BeF2 (#63) was studied in DFT-r2SCAN, where its formation energy from the elements equals -3.46 eV atom⁻¹. Experiment gives BeF2 (phase not stated) a formation enthalpy of -1027 kJ/mol (298 K).

Within r2SCAN + spin-orbit coupling, NaGaH3 (#14) is found to have a valence-band spin-splitting energy of 0.00 meV, a VB spin-splitting coefficient α of 0.00 eV Å, a conduction-band spin splitting of 0.00 meV and a conduction-band spin-splitting constant α of 0.00 eV Å.

C12H24Cl2CuN4O18Sr2 (P-1) was studied in r2SCAN+rVV10, where its B0 equals 23 GPa.

Ti (Cmcm) was studied in DFT-r2SCAN, where its interband part of Im ε(ω) at a photon energy of 0.5 eV equals 53, its interband part of Im ε(ω) at a photon energy of 0.75 eV equals 40, its interband part of Im ε(ω) at a photon energy of 1 eV equals 37, its interband part of Im ε(ω) at a photon energy of 1.25 eV equals 33, its interband part of Im ε(ω) at a photon energy of 1.5 eV equals 33 and its interband part of Im ε(ω) at a photon energy of 2 eV equals 27.

Within r2SCAN + spin-orbit coupling, VWF6 (#148) is found to have a MCA constant of -38.1 MJ/m³, a MCA energy of -13 meV per magnetic atom and a spin-only saturation magnetization μ₀M_s of 0.54 T.

Within r2SCAN+rVV10, Rb3CeBi2S6 (C2/m) is found to have an electron effective mass of 1.00 m₀.

Within DFT-r2SCAN, PaRuPH (#129) is found to have a volume of 13.7 Å³/atom.

ZrNbMoN5 (#12) was studied in DFT-r2SCAN, where its ρ equals 5.48 g/cm^3, its signed distance to the hull of all other phases (positive above) equals 129 meV per atom and its energy of cohesion equals 6.13 eV atom⁻¹.